Calculated properties

| formula | space group | functional | unit cell volume (14 atoms) [Å³] | volume per atom [Å³] |
|---|---|---|---|---|
| hexagonal B1 P3 Sr3 | P63/m, no. 176 | r2SCAN | 382.2 | 27.30 |